{"formula": "Zr3Fe8Ge", "sg": "R3m", "xc": "r2SCAN", "ħω_p [eV]": 1.97, "rms Fermi velocity ⟨v_F²⟩^(1/2) [×10⁵ m/s]": 2.52, "figure of merit ρ_0λ [×10⁻¹⁶ Ω m²]": 34.2, "lowest free-carrier plasma energy [eV]": 1.92, "max. plasma freq. [eV]": 2.07, "ρ × λ (best axis) [×10⁻¹⁶ Ω m²]": 31.8}
{"formula": "K4NaU3O12", "sg": "Im-3m", "xc": "r2SCAN", "ħω_p [eV]": 0.52, "rms Fermi velocity ⟨v_F²⟩^(1/2) [×10⁵ m/s]": 0.47, "figure of merit ρ_0λ [×10⁻¹⁶ Ω m²]": 102, "transport spin polarization [%]": -100}
{"formula": "Y2MgCo2", "sg": "Immm", "xc": "r2SCAN", "ħω_p [eV]": 1.96, "rms Fermi velocity ⟨v_F²⟩^(1/2) [×10⁵ m/s]": 2.36, "figure of merit ρ_0λ [×10⁻¹⁶ Ω m²]": 33.9, "lowest free-carrier plasma energy [eV]": 1.63, "max. plasma freq. [eV]": 2.25, "ρ × λ (best axis) [×10⁻¹⁶ Ω m²]": 28.2}
{"formula": "Mg2FeO4", "sg": "Fd-3m", "xc": "r2SCAN+U", "ħω_p [eV]": 1.81, "rms Fermi velocity ⟨v_F²⟩^(1/2) [×10⁵ m/s]": 1.41, "figure of merit ρ_0λ [×10⁻¹⁶ Ω m²]": 24.6, "transport spin polarization [%]": 100}
{"formula": "InGa4Al", "sg": "C2/m", "xc": "r2SCAN", "ħω_p [eV]": 7.93, "rms Fermi velocity ⟨v_F²⟩^(1/2) [×10⁵ m/s]": 11.6, "figure of merit ρ_0λ [×10⁻¹⁶ Ω m²]": 9.74, "lowest free-carrier plasma energy [eV]": 6.89, "max. plasma freq. [eV]": 8.82, "ρ × λ (best axis) [×10⁻¹⁶ Ω m²]": 8.34}
{"formula": "Mn3Ni4Zn", "sg": "R-3m", "xc": "r2SCAN", "ħω_p [eV]": 6.06, "rms Fermi velocity ⟨v_F²⟩^(1/2) [×10⁵ m/s]": 7.05, "figure of merit ρ_0λ [×10⁻¹⁶ Ω m²]": 11.5, "lowest free-carrier plasma energy [eV]": 5.98, "max. plasma freq. [eV]": 6.10, "ρ × λ (best axis) [×10⁻¹⁶ Ω m²]": 11.4}
{"formula": "ordered Hg0.75Cd0.25H", "sg": "Immm", "xc": "r2SCAN+rVV10", "ħω_p [eV]": 3.53, "rms Fermi velocity ⟨v_F²⟩^(1/2) [×10⁵ m/s]": 7.66, "figure of merit ρ_0λ [×10⁻¹⁶ Ω m²]": 37.6, "lowest free-carrier plasma energy [eV]": 0.40, "max. plasma freq. [eV]": 4.70, "ρ × λ (best axis) [×10⁻¹⁶ Ω m²]": 21.8}
{"formula": "DyMnSi", "sg": "Pnma", "xc": "r2SCAN", "ħω_p [eV]": 1.89, "rms Fermi velocity ⟨v_F²⟩^(1/2) [×10⁵ m/s]": 1.85, "figure of merit ρ_0λ [×10⁻¹⁶ Ω m²]": 27.6, "lowest free-carrier plasma energy [eV]": 1.58, "max. plasma freq. [eV]": 2.20, "ρ × λ (best axis) [×10⁻¹⁶ Ω m²]": 20.4}
{"formula": "TiTa2NbB4", "sg": "Pmm2", "xc": "r2SCAN", "ħω_p [eV]": 3.96, "rms Fermi velocity ⟨v_F²⟩^(1/2) [×10⁵ m/s]": 5.36, "figure of merit ρ_0λ [×10⁻¹⁶ Ω m²]": 17.7, "lowest free-carrier plasma energy [eV]": 3.34, "max. plasma freq. [eV]": 4.78, "ρ × λ (best axis) [×10⁻¹⁶ Ω m²]": 12.8}
{"formula": "Sc5Co2", "sg": "C2/c", "xc": "r2SCAN", "ħω_p [eV]": 1.56, "rms Fermi velocity ⟨v_F²⟩^(1/2) [×10⁵ m/s]": 1.26, "figure of merit ρ_0λ [×10⁻¹⁶ Ω m²]": 28.9, "lowest free-carrier plasma energy [eV]": 1.43, "max. plasma freq. [eV]": 1.73, "ρ × λ (best axis) [×10⁻¹⁶ Ω m²]": 23.6}
{"formula": "La6Mg5Ga", "sg": "Cmmm", "xc": "r2SCAN", "ħω_p [eV]": 2.30, "rms Fermi velocity ⟨v_F²⟩^(1/2) [×10⁵ m/s]": 2.51, "figure of merit ρ_0λ [×10⁻¹⁶ Ω m²]": 25.8, "lowest free-carrier plasma energy [eV]": 1.86, "max. plasma freq. [eV]": 2.80, "ρ × λ (best axis) [×10⁻¹⁶ Ω m²]": 20.1}
{"formula": "Ni7AlAs2Te2", "sg": "I4/mmm", "xc": "r2SCAN", "ħω_p [eV]": 4.67, "rms Fermi velocity ⟨v_F²⟩^(1/2) [×10⁵ m/s]": 6.37, "figure of merit ρ_0λ [×10⁻¹⁶ Ω m²]": 15.5, "lowest free-carrier plasma energy [eV]": 1.63, "max. plasma freq. [eV]": 5.60, "ρ × λ (best axis) [×10⁻¹⁶ Ω m²]": 11.1}
{"formula": "K2NpIr3O12", "sg": "R-3m", "xc": "r2SCAN", "ħω_p [eV]": 1.78, "rms Fermi velocity ⟨v_F²⟩^(1/2) [×10⁵ m/s]": 2.95, "figure of merit ρ_0λ [×10⁻¹⁶ Ω m²]": 50.4, "lowest free-carrier plasma energy [eV]": 0.62, "max. plasma freq. [eV]": 2.14, "ρ × λ (best axis) [×10⁻¹⁶ Ω m²]": 35.6}
{"formula": "Pt6InBi", "sg": "P4/mmm", "xc": "r2SCAN", "ħω_p [eV]": 2.22, "rms Fermi velocity ⟨v_F²⟩^(1/2) [×10⁵ m/s]": 2.96, "figure of merit ρ_0λ [×10⁻¹⁶ Ω m²]": 31.4, "lowest free-carrier plasma energy [eV]": 2.14, "max. plasma freq. [eV]": 2.25, "ρ × λ (best axis) [×10⁻¹⁶ Ω m²]": 30.9}
{"formula": "Sc2RhIrAl4", "sg": "Amm2", "xc": "r2SCAN", "ħω_p [eV]": 4.27, "rms Fermi velocity ⟨v_F²⟩^(1/2) [×10⁵ m/s]": 4.53, "figure of merit ρ_0λ [×10⁻¹⁶ Ω m²]": 13.0, "lowest free-carrier plasma energy [eV]": 4.01, "max. plasma freq. [eV]": 4.69, "ρ × λ (best axis) [×10⁻¹⁶ Ω m²]": 11.2}
{"formula": "La3MgO", "sg": "Pmmm", "xc": "r2SCAN+rVV10", "ħω_p [eV]": 3.59, "rms Fermi velocity ⟨v_F²⟩^(1/2) [×10⁵ m/s]": 3.90, "figure of merit ρ_0λ [×10⁻¹⁶ Ω m²]": 15.7, "lowest free-carrier plasma energy [eV]": 3.20, "max. plasma freq. [eV]": 4.05, "ρ × λ (best axis) [×10⁻¹⁶ Ω m²]": 12.5}